Crystal	Space group	Case	expt.	Theory	Remark	Result
Ta₃Co₈Al	P3m1	-	-	r2SCAN	-	energy above the convex hull 100 meV per atom; cohesion energy 5.58 eV per atom; electronic DOS g(E_F) 1.06 per eV per atom; bare Sommerfeld coefficient 30.0 mJ/(mol K²); ρ 11.41 g/cm³; SOC-corrected formation energy -0.138 eV per atom
CaLaGe	P-62m	-	-	r2SCAN	-	energy above the convex hull 31 meV per atom; cohesion energy 4.02 eV per atom; electronic DOS g(E_F) 0.21 per eV per atom; bare Sommerfeld coefficient 1.50 mJ/(mol K²); ρ 4.79 g/cm³
HfO₂-SiO₂ glass (molar ratio 66:34)	-	-	-	r2SCAN+rVV10	a learned potential made the glass	phonon entropy S_ph (T = 300 K) 2.21 k_B per atom; zero-point energy 79.9 meV per atom
Ta₂NbC₃ (101̄0) surface	P3̄m1	film thickness 8.2 Å	-	PBEsol+DMFT	-	coefficient of the T-linear term in the electronic heat capacity 3.930 mJ/(mol K²)
Nb₆PdPt	Pm3̄	-	-	PET-OMAD-S (machine-learned potential)	-	mean coefficient of linear thermal expansion at room temperature 7.410 ppm/K; Grüneisen parameter at room temperature 1.767; isobaric heat capacity at room temperature 194.40 J/(mol K); 298.15 K entropy 296.24 J/(mol K)
Ba3Pd9SbP2	P-3m1	-	-	r2SCAN	-	energy above the convex hull 110 meV per atom; cohesion energy 4.18 eV per atom; electronic DOS g(E_F) 0.54 per eV per atom; bare Sommerfeld coefficient 19.2 mJ/(mol K²); ρ 7.80 g/cm³; SOC-corrected formation energy -0.691 eV per atom
Ba₂Sr₂Fe₄O₁₁	Cmmm	-	-	r2SCAN+U	-	heat capacity at 50 K and constant volume 61 J/(mol K); heat capacity at 100 K and constant volume 182 J/(mol K); heat capacity at 200 K and constant volume 336 J/(mol K); heat capacity at 298 K and constant volume 399 J/(mol K); heat capacity at 600 K and constant volume 452 J/(mol K); heat capacity at 1000 K and constant volume 466 J/(mol K)
GaOF	P41212	-	-	r2SCAN	-	heat capacity at 50 K and constant volume 7.8 J/(mol K); heat capacity at 100 K and constant volume 23.7 J/(mol K); heat capacity at 200 K and constant volume 45.9 J/(mol K); heat capacity at 298 K and constant volume 57.3 J/(mol K); heat capacity at 600 K and constant volume 69.3 J/(mol K); heat capacity at 1000 K and constant volume 72.6 J/(mol K)
MgIrGa4	C2/m	-	-	r2SCAN	-	energy above the convex hull 89 meV per atom; cohesion energy 3.64 eV per atom; electronic DOS g(E_F) 0.24 per eV per atom; bare Sommerfeld coefficient 3.42 mJ/(mol K²); ρ 8.08 g/cm³; SOC-corrected formation energy -0.275 eV per atom
rock-salt HfN	Fm3̄m	-	Sommerfeld coefficient 2.72 mJ/(mol K²) (B1, low-temperature specific heat)	r2SCAN	-	SC gap 2.1 meV; relative spread of the superconducting gap 51 %; λ_L 30 nm; coherence length in the superconducting state 57 nm; electronic heat capacity coefficient renormalised by electron-phonon coupling 2.7 mJ/(K² mol of formula units); total DOS at the Fermi level (both spins) 0.30 per eV per atom
NbCo₂Zn	Fm3̄m	-	-	r2SCAN	-	energy above the convex hull 0.0 meV per atom; cohesion energy 4.52 eV per atom; electronic DOS g(E_F) 0.30 per eV per atom; bare Sommerfeld coefficient 2.80 mJ/(mol K²); ρ 8.82 g/cm³
In₂STe₂	Imm2	-	-	PET-OMAD-S (machine-learned potential)	-	lowest zone-center optical phonon frequency (negative if imaginary) 46.31 1/cm; mean coefficient of linear thermal expansion at room temperature 13.87 ppm/K; Grüneisen parameter at room temperature 0.639; isobaric heat capacity at room temperature 120.55 J/(mol K); 298.15 K entropy 219.30 J/(mol K)
MnCo₂	Cmcm	-	-	PBEsol+DMFT	-	coefficient of the T-linear term in the electronic heat capacity 12.471 mJ/(mol K²)
HfTaIr₆	P4/mmm	-	-	r2SCAN	-	energy above the convex hull 0.0 meV per atom; cohesion energy 7.95 eV per atom; electronic DOS g(E_F) 0.44 per eV per atom; bare Sommerfeld coefficient 8.32 mJ/(mol K²); ρ 20.86 g/cm³; SOC-corrected formation energy -0.809 eV per atom
Y₃ThP₄	Cmmm	-	-	r2SCAN	-	energy above the convex hull 2 meV per atom; cohesion energy 5.83 eV per atom; electronic DOS g(E_F) 0.21 per eV per atom; bare Sommerfeld coefficient 4.00 mJ/(mol K²); ρ 5.49 g/cm³; SOC-corrected formation energy -1.854 eV per atom
Sr₃SbBO₃	P6₃/mmc	-	-	r2SCAN	-	heat capacity at 50 K and constant volume 49.6 J/(mol K); heat capacity at 100 K and constant volume 101.6 J/(mol K); heat capacity at 200 K and constant volume 140.0 J/(mol K); heat capacity at 298 K and constant volume 157.6 J/(mol K); heat capacity at 600 K and constant volume 182.4 J/(mol K); heat capacity at 1000 K and constant volume 192.0 J/(mol K)
Hf₃Al₃C₅	P6₃/mmc	-	-	r2SCAN	-	energy above the convex hull 0.0 meV per atom; cohesion energy 6.89 eV per atom; electronic DOS g(E_F) 0.07 per eV per atom; bare Sommerfeld coefficient 2.0 mJ/(mol K²); ρ 8.60 g/cm³; SOC-corrected formation energy -0.712 eV per atom
BaPtO₃	Cmcm	-	-	PET-OMAD-S (machine-learned potential)	-	lowest zone-center optical phonon frequency (negative if imaginary) 79.42 1/cm; mean coefficient of linear thermal expansion at room temperature 7.956 ppm/K; Grüneisen parameter at room temperature 1.445; isobaric heat capacity at room temperature 101.50 J/(mol K); 298.15 K entropy 113.25 J/(mol K)
SrRh₂Ge₂	I4/mmm	-	-	PBEsol+DMFT	-	coefficient of the T-linear term in the electronic heat capacity 3.495 mJ/(mol K²)
CoV₃Ge₂	P3m1	-	-	PBEsol+DMFT	-	coefficient of the T-linear term in the electronic heat capacity 19.872 mJ/(mol K²)
La3Ru2Ge3	C2/m	+2% biaxial strain in the (010) plane	-	PBEsol+DMFT	-	coefficient of the T-linear term in the electronic heat capacity 10.264 mJ/(mol K²)
CuBSeS	Cc	-	-	r2SCAN	-	heat capacity at 50 K and constant volume 17.2 J/(mol K); heat capacity at 100 K and constant volume 40.8 J/(mol K); heat capacity at 200 K and constant volume 68.4 J/(mol K); heat capacity at 298 K and constant volume 81.6 J/(mol K); heat capacity at 600 K and constant volume 94.4 J/(mol K); heat capacity at 1000 K and constant volume 97.6 J/(mol K)
NbFe₄P₂	P4₂/mnm	-	-	r2SCAN	-	energy above the convex hull 73 meV per atom; cohesion energy 4.97 eV per atom; electronic DOS g(E_F) 0.56 per eV per atom; bare Sommerfeld coefficient 9.17 mJ/(mol K²); ρ 7.40 g/cm³
Ba8RhPt3	R-3m	-	-	r2SCAN+rVV10	-	energy above the convex hull 2 meV per atom; cohesion energy 4.05 eV per atom; electronic DOS g(E_F) 0.46 per eV per atom; bare Sommerfeld coefficient 13.0 mJ/(mol K²); ρ 5.68 g/cm³; SOC-corrected formation energy -0.507 eV per atom
Zr3PN6	Cmc21	-	-	r2SCAN	-	energy above the convex hull 72 meV per atom; cohesion energy 6.29 eV per atom; electronic DOS g(E_F) 0.11 per eV per atom; bare Sommerfeld coefficient 2.5 mJ/(mol K²); ρ 5.56 g/cm³
SrTe₂	I4/mcm	-	-	r2SCAN	-	lowest zone-center optical phonon frequency (negative if imaginary) 36.00 1/cm; isobaric heat capacity at room temperature 75.09 J/(mol K); 298.15 K entropy 142.59 J/(mol K)
Ti₂ZnN MAX phase	-	-	-	PBEsol+DMFT	-	coefficient of the T-linear term in the electronic heat capacity 5.920 mJ/(mol K²)
PdIr₂F₉	P321	-	-	r2SCAN	-	energy above the convex hull 45 meV per atom; cohesion energy 3.71 eV per atom; electronic DOS g(E_F) 0.36 per eV per atom; bare Sommerfeld coefficient 10.2 mJ/(mol K²); ρ 6.73 g/cm³; SOC-corrected formation energy -1.559 eV per atom
Rb₂Tl₂Te₂S	C2/m	-	-	r2SCAN+rVV10	-	energy above the convex hull 49 meV per atom; cohesion energy 2.79 eV per atom; electronic DOS g(E_F) 0.06 per eV per atom; bare Sommerfeld coefficient 0.98 mJ/(mol K²); ρ 5.39 g/cm³; SOC-corrected formation energy -0.717 eV per atom
La₂Pd₄Ge₃Sb	P4̄m2	-	-	r2SCAN	-	energy above the convex hull 51 meV per atom; cohesion energy 4.71 eV per atom; electronic DOS g(E_F) 0.58 per eV per atom; bare Sommerfeld coefficient 13.7 mJ/(mol K²); ρ 8.50 g/cm³; SOC-corrected formation energy -0.868 eV per atom
Th₄CS₃	Cmmm	-	-	r2SCAN, harmonic	-	ratio of the frequencies just above and just below the lowest phonon gap in r2SCAN (1 for a gapless spectrum) 1.81; r2SCAN ZPE 35.4 meV per atom; S_vib(298 K, r2SCAN) 263.2 J/(mol K)
Si₀.₇₅Ba₀.₁₅Al₀.₁O₁.₄N₀.₂₇ glass	-	-	-	r2SCAN+rVV10	a learned potential made the glass; the cells have voids	phonon entropy S_ph (T = 300 K) 1.84 k_B per atom; zero-point energy 97.8 meV per atom